Computed values

formula & space group & method & remark & result \\
\hline
Nb3In & Pm-3n & DFT (r2SCAN) & - & unit cell volume (Z = 2) 149.4 Å³ \\
MgYLuGe$_{2}$ & Cmmm, #65 & SevenNet-l3i5 (machine-learned potential) & - & cell volume V (20 atoms) 439.0 Å³ \\
Ti$_{3}$Nb$_{3}$HgIn & Pmm2, #25 & DFT (r2SCAN) & - & cell volume (Z = 1) 146.5 Å³ \\
Hf$_{4}$AlC$_{2}$Se & P-6m2, #187 & GAM & - & unit cell volume 127.9 Å³; number of formula units Z 1 \\
Fe$_{6}$SiGe$_{2}$ & P-62m, #189 & MACE-MPA-0 (machine-learned potential) & - & unit-cell volume 108.6 Å³; number of formula units Z 1 \\
Mg$_{6}$SiO$_{8}$ & Fm-3m, #225 & hybrid DFT (HSE06) & - & unit cell volume 572.4 Å³; number of formula units Z 4 \\
CrNbMo$_{2}$O$_{10}$ & P2$_{1}$/m, #11 & r2SCAN+U & - & volume of the unit cell (28 atoms) 355.0 Å³ \\
CdVAlO$_{4}$ & Imma, #74 & HISS & - & unit cell volume (Z = 4) 305.9 Å³ \\
NbCuZn2 & P4/mmm & DFT (LDA) & - & cell volume V (Z = 1) 53.68 Å³ \\
SrNiPdGaSi & Pma2, #28 & MACE-MPA-0 (machine-learned potential) & - & unit-cell volume (Z = 4) 367.8 Å³ \\
C$_{9}$H$_{10}$Br$_{3}$NO & P-1, #2 & r2SCAN+rVV10 & - & cell volume V 518.9 Å³; number of formula units Z 2 \\
KLi$_{2}$WO$_{3}$F$_{3}$ & P2$_{1}$/m, #11 & r2SCAN+rVV10 & - & unit cell volume (Z = 2) 261.4 Å³; volume per atom 13.07 Å³ \\
InGaPSb & Cc & BEEF-vdW & - & unit cell volume 452.6 Å³; number of atoms in the cell 16 \\
Cu$_{4}$AsTe$_{3}$ & Cmm2, #35 & DFT (PBEsol) & - & cell volume (16 atoms) 328.3 Å³ \\
Be$_{8}$Ta$_{3}$Ti & Fmmm, #69 & HISS & - & cell volume V 538.8 Å³; number of formula units Z 4 \\
Tl2NiGeO5 & P2/m & r2SCAN+U & - & unit cell volume 122.6 Å³; number of formula units Z 1 \\
Hf$_{2}$GeO$_{6}$ & P-3m1, #164 & DFT (r2SCAN) & - & unit cell volume 91.01 Å³; number of formula units Z 1 \\
WOs$_{2}$Zn & Fm-3m, #225 & hybrid DFT (HSE06) & - & cell volume 228.3 Å³; number of formula units Z 4 \\
C$_{4}$H$_{21}$NO$_{6}$ & P2$_{1}$/m, #11 & rVV10 & doubtful: the cell isn't fully relaxed & unit cell volume (Z = 2) 498.5 Å³ \\
Ti2Nb5 & C2/m & MACE-MPA-0 (machine-learned potential) & - & conventional cell volume 251.4 Å³; number of atoms in the cell 14 \\
ε-GaTe & P-6m2 & MACE-MPA-0+D3(BJ) (machine-learned potential) & - & unit cell volume 231.9 Å³; number of atoms in the cell 8 \\
W$_{2}$Se$_{3}$S & Cm, #8 & PBE+D3(BJ) & - & cell volume V 461.2 Å³; number of formula units Z 4 \\
BaSr$_{3}$Mg$_{8}$ & R3m, #160 & DFT (r2SCAN) & - & volume of the conventional unit cell (hexagonal axes) 1156 Å³; number of formula units Z 3; volume per atom 32.11 Å³ \\
TlH3Cu2S2O10 & C2/m & DFT (PBEsol) & - & unit cell volume (36 atoms) 396.9 Å³ \\